DFT results

crystal	space group	theory	result
Sr2Pt4P3	I-4m2, no. 119	r²SCAN	elastic stiffness C11 189 GPa; elastic stiffness C12 85.8 GPa; elastic stiffness C13 93.8 GPa; elastic stiffness C33 229 GPa; elastic stiffness C44 48.0 GPa; elastic stiffness C66 10.2 GPa
C10H6O2S2	P21/c, no. 14	r2SCAN+rVV10	E_form -0.08 eV per atom
FePaMoO6	P-31c, no. 163	r2SCAN+U	absolute local spin moment on Fe including SOC 4.01 Bohr magnetons; absolute local spin moment on Mo including SOC 1.00 Bohr magnetons; total spin moment (SOC included) 3.00 μB per formula unit
TaNiRuZn	I-4m2, no. 119	r²SCAN	distance between the nearest nickel and zinc atoms 2.63 Å; distance between the nearest tantalum and nickel atoms 2.63 Å; distance between the nearest tantalum and ruthenium atoms 2.63 Å
BaIrIn6	P4/mmm, no. 123	r²SCAN	B0 61 GPa
ordered GaSb0.75As0.25	I-42m, no. 121	r²SCAN	lattice dilation term of the bandgap temperature coefficient at 300 K -0.13 meV/K; ΔEg from zero-point lattice expansion -24 meV; band gap shift at 300 K due to zero-point and thermal lattice expansion -47 meV
Rh5Zn4Sn	P4/mmm, no. 123	r²SCAN	volume-normalized absorption cross section of a small nanosphere in water (400–700 nm) 19 μm²/μm³; volume-normalized absorption cross section of a small nanosphere in water (700–1350 nm) 6.7 μm²/μm³
MgVF5	C2/c	r2SCAN+U shifted to the HSE06 gap	photon energy at which the direct absorption coefficient reaches 1 μm⁻¹ 5.91 eV; calculated E_onset − Eg 2.19 eV; photon energy at which the direct absorption coefficient reaches 10 μm⁻¹ 7.13 eV; α_dir(589 nm) 0.00 per μm; theoretical maximum power conversion efficiency of a 0.5 μm thick solar cell from direct absorption 0.1 %